1. Li2FeF5 (C2/c): r²SCAN+U unit cell volume 334.4 Å³, number of atoms in the cell 32
2. PtZnGa (P4<sub>2</sub>/mmc, No. 131): MS2 unit cell volume 101.6 Å³, number of atoms in the cell 6